C₅H₉NO₂PbS (space group P2₁) by r2SCAN+rVV10 -> Pb 6p PDOS per atom integrated over occupied states 1.2, normalized first moment of the occupied Pb 6p projected density of states about the VBM -2.53 eV, C 2p PDOS per atom integrated over occupied states 2.6, normalized first moment of the occupied C 2p projected density of states about the VBM -5.24 eV, O 2p PDOS per atom integrated over occupied states 4.7, normalized first moment of the occupied O 2p projected density of states about the VBM -3.72 eV
VPd₁₅Sn₄ intermetallic (space group P4/mmm) by r2SCAN -> V 3d PDOS per atom integrated over occupied states 3.6, E_F-referenced center of mass of the occupied V 3d partial DOS -1.95 eV, Pd 4d PDOS per atom integrated over occupied states 9.3, E_F-referenced center of mass of the occupied Pd 4d partial DOS -2.92 eV, Sn 5s PDOS per atom integrated over occupied states 1.4, E_F-referenced center of mass of the occupied Sn 5s partial DOS -7.69 eV
Sc₈CAs₃S₃ (space group R-3m) by r2SCAN -> Sc 3d PDOS per atom integrated over occupied states 1.9, E_F-referenced center of mass of the occupied Sc 3d partial DOS -2.94 eV, C 2p PDOS per atom integrated over occupied states 3.5, E_F-referenced center of mass of the occupied C 2p partial DOS -2.70 eV, As 4s PDOS per atom integrated over occupied states 1.5, E_F-referenced center of mass of the occupied As 4s partial DOS -11.44 eV
Hf₃Rh₂Au₃ intermetallic (space group P-62m) by r2SCAN -> Hf 5d PDOS per atom integrated over occupied states 2.9, E_F-referenced center of mass of the occupied Hf 5d partial DOS -3.04 eV, Rh 4d PDOS per atom integrated over occupied states 8.3, E_F-referenced center of mass of the occupied Rh 4d partial DOS -3.18 eV, Au 5d PDOS per atom integrated over occupied states 9.6, E_F-referenced center of mass of the occupied Au 5d partial DOS -5.09 eV
Rb₃Fe(PO₄)₂ (space group C2/m) by r2SCAN+U -> Rb 4p PDOS per atom integrated over occupied states 6.0, normalized first moment of the occupied Rb 4p projected density of states about the VBM -9.05 eV, Fe 3d PDOS per atom integrated over occupied states 5.6, normalized first moment of the occupied Fe 3d projected density of states about the VBM -6.08 eV, P 3p PDOS per atom integrated over occupied states 1.1, normalized first moment of the occupied P 3p projected density of states about the VBM -4.78 eV
protactinium iron boride (PaFe₃B) (space group Pm-3m) by r2SCAN -> Pa 6d PDOS per atom integrated over occupied states 3.3, E_F-referenced center of mass of the occupied Pa 6d partial DOS -3.17 eV, Pa 5f PDOS per atom integrated over occupied states 1.7, E_F-referenced center of mass of the occupied Pa 5f partial DOS -1.59 eV, Fe 3d PDOS per atom integrated over occupied states 6.9, E_F-referenced center of mass of the occupied Fe 3d partial DOS -2.09 eV
rubidium potassium thallium iodide (Rb₃K₂TlI₆) (space group C2/m) by r2SCAN+rVV10 -> Rb 4p PDOS per atom integrated over occupied states 6.0, normalized first moment of the occupied Rb 4p projected density of states about the VBM -9.82 eV, K 3p PDOS per atom integrated over occupied states 6.0, normalized first moment of the occupied K 3p projected density of states about the VBM -12.64 eV, Tl 6s PDOS per atom integrated over occupied states 2.0, normalized first moment of the occupied Tl 6s projected density of states about the VBM -3.56 eV
potassium lithium palladium fluoride (KLiPdF₆) (space group P312) by r2SCAN -> K 3p PDOS per atom integrated over occupied states 6.0, normalized first moment of the occupied K 3p projected density of states about the VBM -9.78 eV, Pd 4d PDOS per atom integrated over occupied states 7.5, normalized first moment of the occupied Pd 4d projected density of states about the VBM -3.16 eV, F 2p PDOS per atom integrated over occupied states 5.6, normalized first moment of the occupied F 2p projected density of states about the VBM -2.43 eV